Y3HfN4 in Cmmm, no. 65 by PBEsol+SOC -> maximum phonon energy 73 meV
ThOs2Si2 in I4/mmm, no. 139 by r2SCAN -> maximum phonon energy 51 meV
TiNiIrZn in I-4m2, no. 119 by r2SCAN -> maximum phonon energy 39 meV